1. Pt7PdGe3Si5 in Pm, neutral Pt vacancy (next to 4 Ge, 4 Pt and 2 Si), 32-atom supercell: r2SCAN mean outward shift of the defect site's first shell of neighbours -0.093 Å, largest shift of a host atom 0.267 Å
2. Ba3In4Bi4 in Immm: r²SCAN+rVV10 interband ε2 (0.5 eV) 32, interband ε2 (0.75 eV) 29, interband ε2 (1 eV) 26, interband ε2 (1.25 eV) 28, interband ε2 (1.5 eV) 24, interband ε2 (2 eV) 20
3. RhSbO4 in I41md: r²SCAN with spin–orbit coupling (remark: The undoped crystal's own electrons and holes change the coefficient by 10 μV/K or more up to 10¹⁸ per cm³ at 600 K and up to 10²⁰ at 900 K, and the second set's often at heavier doping and lower temperature too. Those values, of which some even have their sign reversed, hang on the gap, and on giving electrons and holes the same relaxation time. r2SCAN usually makes a gap too narrow. HSE06 gives these bands a gap of 1.98 eV) undoped conductivity over relaxation time (600 K) 0.0089 ×10¹⁸ per Ω m s, undoped conductivity over relaxation time (900 K) 0.17 ×10¹⁸ per Ω m s
4. C30H24Cl2N8O2 in P-1: r²SCAN+rVV10 energy above hull 328 meV/atom, cohesive energy 5.06 eV/atom, density 1.49 g/cm³
5. Ta3VMo2 in P4/mmm: r2SCAN colour CIELAB (L*) 77, colour CIELAB (a*) 1, colour CIELAB (b*) 1, colour CIELAB (C*) 2
6. Nb4W3Mo4 in C2/m, (110) surface plane, 8.9 Å thick film: PBEsol surface energy 3.2 J/m2
7. P4/mmm NbRu(101) on F-43m ScNiBi(110): r²SCAN+rVV10 shortest distance across 2.57 Å, interface dipole 0.96 eV
8. FeSi3P5 in P1: r²SCAN+rVV10 calculated band gap 0.5 eV
9. FrIrF6 in C2/m: r2SCAN field gradient Vzz (Fr) 12.0 ×10²¹ V/m², field gradient's asymmetry (Fr) 0.43
10. Zn3InGa2 in C2/m: r2SCAN unscreened plasma energy of free electrons 7.49 eV, least unscreened plasma energy over polarisations 6.54 eV, lowest plasmon 12.52 eV, plasmonic quality −ε1/ε2 at 633 nm 1.2, sunlight absorbed by an opaque piece 16 %, daylight through a 10 nm film 10 %
11. Au2ZnGeS4 in I-42m: HSE06 formation energy -0.3 eV/atom
12. Ca2RhPt3Ge4 in P-4m2: r2SCAN calculated band gap with spin-orbit coupling 0.00 eV
13. Sc(0001)–layered boron nitride-structured BN(0001) interface: r²SCAN+rVV10 (remark: this method failed its lab check) work of separation 0.74 J/m², work of adhesion (at most twice the metal's surface energy) 0.74 J/m², contact angle 120 degrees
14. Sm2SnS5 in Pbam, at 300 K: r2SCAN lattice thermal conductivity within one 100 nm grain (a) 1.7 W/(m K), lattice thermal conductivity within one 100 nm grain (b) 2.3 W/(m K), lattice thermal conductivity within one 100 nm grain (c) 3.4 W/(m K)
15. Ca3AlP3 in Cmce: HSE06 calculated band gap 1.9 eV
16. La2Si2O7 in P1, Zr on the La site, Wyckoff site 1a, (x, y, z) = (0.31, 0.0, 0.49), atomic chemical potentials minimizing the defect formation energy: r²SCAN with HSE06 band edges (remark: further charges may be stable) formation energy with Fermi level at valence band top (charge +1) -2.92 eV, formation energy with Fermi level at valence band top (charge 0) 2.04 eV
17. B5N4As in Imm2: PET-OMat-S (machine-learned potential) lowest optical phonon at the zone centre (negative if imaginary) 225.6 cm⁻¹
18. Pd6GaAs in P4/mmm: r2SCAN quadrupole coupling size (As) 4.29 MHz, highest NQR line (As) 2.14 MHz
19. NiCu2Si in I4/mmm: MACE-MPA-0 (machine-learned potential) elastic constant C44 71.67 GPa, Poisson's ratio (Hill average) 0.389
20. epsilon-FeSi in P213, Sb at infinite dilution: r2SCAN (remark: it replaces Si; with a chemical potential of -0.4 eV for the replaced atom) heat of solution from its element 2.22 eV
21. chalcopyrite Ga0.5Al0.5As: PBEsol lowest optical phonon at the zone centre (negative if imaginary) 79.22 cm⁻¹, mean lattice thermal conductivity at 300 K 33.25 W/(m K), lattice thermal conductivity across the c axis at 300 K 33.47 W/(m K), lattice thermal conductivity along the c axis at 300 K 32.80 W/(m K), mean lattice thermal conductivity at 300 K with a single isotope of each element 33.58 W/(m K) [measured: Ga0.5Al0.5As (alloy, F-43m): thermal conductivity 11 W/(m K) (alloy)]
22. MgIn2Se4 in R-3m, at 600 K: r²SCAN+rVV10 median free path (heat carriers) 22 nm, median speed (heat carriers) 1.8 km/s, median lifetime (heat carriers) 11 ps
23. glassy S-Ge-Se (37 at.% Ge and 13 at.% Se, balance S): r²SCAN+rVV10 (remark: a learned potential made the glass) harmonic heat capacity (500 K) 0.451 J/(g K), harmonic heat capacity (600 K) 0.456 J/(g K)
24. Co13Ir2 in P-1, (1-21) surface plane, Co13Ir2-terminated, with Co13Ir2 beneath: r2SCAN surface energy 2.3 J/m2
25. CuAuGa2O4 in P-6m2, Ba on Au's site: HSE06 (remark: further charges may be stable) transition level above valence band (+1/0) 1.44 eV, transition level below conduction band (+1/0) 0.05 eV
26. MgMnAu2O6 in C2/c: r²SCAN+U bulk modulus 98 GPa
27. SbAsP2 in Cm: r²SCAN+rVV10 elastic constant (C46) -8.5 GPa
28. Nb5P4 in I4/m: r2SCAN absorption of a small sphere in water (400 to 700 nm) 13 μm²/μm³, absorption of a small sphere in water (700 to 1350 nm) 4.8 μm²/μm³
29. edgarbaileyite (Hg6Si2O7): r2SCAN static dielectric constant 11
30. RbAcTe2O8 in C2/m: r2SCAN mean Bader charge (Rb) 0.89 e, mean Bader charge (Ac) 2.43 e, mean Bader charge (Te) 3.34 e, mean Bader charge (O) -1.25 e
31. BaFeO3 in Pm-3m: r2SCAN density of states within about 0.4 eV of the Fermi level 0.170 states/eV per atom, spin polarisation near the Fermi level 19.53 %, largest spin moment on one atom 3.381 μB
32. CeMnGe in P4/nmm: r2SCAN volume 19 Å³/atom